Calculated properties

[r2SCAN] MoSi2-type Ti2Pd (I4/mmm): G-modulus = 65.4 GPa, E-modulus = 172 GPa, Poisson's ratio = 0.31, crystal density = 7.03 g/cc, hydrostatic bulk modulus = 152 GPa, universal anisotropy factor AU = 0.71
[r2SCAN] La2Pt4Al3Ge (P-4m2): EFG Vzz (La) = 6.25 ×10²¹ V/m², La quadrupolar asymmetry parameter ηQ = 0.40, modulus of the lanthanum nuclear quadrupole coupling e²Qq/h = 31.1 MHz, maximum lanthanum nuclear quadrupole resonance (NQR) frequency = 6.56 MHz, EFG Vzz (Ge) = -3.87 ×10²¹ V/m², Ge quadrupolar asymmetry parameter ηQ = 0.00
[r2SCAN+rVV10 shifted to the HSE06 gap] Rb4CrS4 (P42/nmc): index of refraction at 589 nm for light polarized perpendicular to the c-axis = 2.13, refractive index nc at 589 nm = 2.06
[r2SCAN+U] Ba4FeTaO8 (Cmmm), at 300 K: a-axis phonon thermal conductivity κph = 5.0 W/(m·K), lattice thermal conductivity along [010] = 3.6 W/(m·K), κL along c = 4.8 W/(m·K)
[PBEsol] AlB2 (P6/mmm): incompressibility = 191 GPa [experiment: bulk modulus 170 GPa]
[HSE06] Zr2V3Pt (P63/mmc), (10-10) surface, 8.8 Å film: electron work function = 3.54 eV
[r2SCAN+rVV10] La5ZnSe4 (I4/m): ΔEf = -1.87 eV atom⁻¹
[r2SCAN] MgCuAs2 (Fmmm): imaginary part of the interband dielectric function at 3 eV = 11, imaginary part of the interband dielectric function at 5 eV = 9.6